Calculations on InAsO4 [I41/amd, #141] with HSE06 yield a lowest Γ-point phonon frequency excluding acoustic modes (imaginary reported as negative) of 86.87 cm-1.
With PBEsol, we obtain for the (001) surface plane of titanium nitride (Ti2N) [Cmcm, #63] (another termination) a surface energy of 2.13 J/m².
Calculations on Cd2SnPbGe2P2As2 [P1] with vdW-DF2 yield a calculated bandgap of 0.00 eV.
With r2SCAN, we obtain for palladium sulfide (Pd3S) [Cmcm, #63] (+3% [100] uniaxial strain) a V/N of 15.8 Å³/atom.
With HSE06, we obtain for Nb on Si's site in Si2ON2 [Cmc21] a full width at half maximum of the emission band at 300 K for electron capture at charge +1 of 0.75 eV.
With HSE06, we obtain for HgMg4Se2Te3 [Imm2, #44] (remark: without LO-TO splitting) a top zone-centre optical mode of 297 cm-1.
With r2SCAN, we obtain for Y2ScPd9 [P4/mmm] an yttrium 4d occupation number per atom of 2.0, an Y 4d-band center vs. E_F (occupied states) of -2.78 eV, a scandium 3d occupation number per atom of 1.7, a Sc 3d-band center vs. E_F (occupied states) of -2.56 eV, a palladium 4d occupation number per atom of 9.4 and a Pd 4d-band center vs. E_F (occupied states) of -2.59 eV.
Calculations on the V_O defect in amorphous Hf18.18N18.18O45.45Si18.18 (mean across sites) with HSE06 (remark: this method failed its lab check in oxides; a learned potential made the glass) yield an effective Hubbard U in charge state +1 of -1.07 eV, an effective Hubbard U in charge state 0 of 1.83 eV and an effective Hubbard U in charge state -1 of 0.03 eV.
Calculations on strontium calcium titanium oxide (SrCaTi2O6) [Cmcm, #63] with r2SCAN yield an incompressibility of 189 GPa.
With r2SCAN+rVV10, we obtain for Sb2Te2S [R-3m, #166] an incompressibility of 32 GPa.
Calculations on the (20-1) surface of β-Ga2O3 [C2/m] (ending in Ga over O) with r2SCAN yield an occupied surface-state level above the bulk VBM of 0.34 eV and a mean in-plane tensile surface stress of -2.4 N/m.
Calculations on SnMgAg2STe3 [Cc, #9] with r2SCAN yield a hole eff. mass (directional harmonic avg.) of 0.275 m_0, an arithmetic mean of the Voigt and Reuss shear moduli of 13.17 GPa, a VRH Young's modulus of 35.71 GPa, a ν (Hill average) of 0.356 and a polycrystalline longitudinal sound velocity of 3.363 km s⁻¹.
With PBEsol, we obtain for In4AlP4Sb [Imm2] (+3% biaxial strain in the (001) plane) a calculated bandgap of 0.29 eV.
Calculations on Ti(10-11)/IrO2(101) with r2SCAN+rVV10 yield a work of separation W_sep of 6.43 J/m², a shortest interatomic distance across the interface of 1.89 angstrom and a CPD of -1.53 eV.
Calculations on barium lead iodide (BaPbI4) [C2/m, #12] with r2SCAN+rVV10 yield a calculated electronic band gap of a single layer of 3.27 eV, a calculated minimum direct band gap of the monolayer of 3.49 eV and a calculated SOC-included band gap E_g of the monolayer of 2.63 eV.
Calculations on the (100) surface plane of SnGeO4 [Pmmm, #47] (7.6 Å slab) with HISS yield a surface electron affinity χ of 5.31 eV.
Calculations on TiNb6Mo2 [C2/m] with r2SCAN yield a reflectivity for light of wavelength 450 nm of 58 %, a reflectivity for light of wavelength 550 nm of 58 %, a reflectivity for light of wavelength 633 nm of 60 % and a reflectivity for light of wavelength 650 nm of 61 %.
Calculations on β-NiMn with r2SCAN yield a C11 of 189 GPa, a C12 of 132 GPa and a C44 of 125 GPa.
With r2SCAN+rVV10, we obtain for Pb(100)/CuS2(100) a work of separation W_sep of 0.788 J/m², a shortest interatomic distance across the interface of 2.87 angstrom and a CPD of -1.46 eV.
With PBEsol, we obtain for magnesium silver fluoride (MgAg2F8) [I422, #97] a V/N of 12.8 Å³/atom.
Calculations on IrIn2 [Fm-3m] (on the lattice of IrPb2) with BLYP yield a c44 of 18.33 GPa, a ν (Hill average) of 0.229, a polycrystalline longitudinal sound velocity of 2.542 km s⁻¹, a v_t (polycrystal) of 1.508 km s⁻¹ and a Θ_D (elastic) of 165.4 K.
Calculations on the Ni_W defect in tungsten molybdenum oxide (WMoO6) [Amm2, #38] with r2SCAN with HSE06 band edges yield an unpaired electron number in the q = +1 state of 1 and an unpaired electron number in the q = -4 state of 2.
With HSE06, we obtain for MnNpSe4 [P2/m] (remark: HSE06 closes the semilocal gap, though in our runs on magnetic salts it nearly always widened so narrow a gap, so its electrons may have settled in another state) a calculated bandgap E_g for a single spin orientation of 2.28 eV.
With r2SCAN, we obtain for CmCoH6 [R-3m, #166] an average QTAIM atomic volume of Cm of 17.9 Å^3, an average atomic basin volume of cobalt from Bader analysis of 10.5 Å^3 and an average atomic basin volume of hydrogen from Bader analysis of 5.6 Å^3.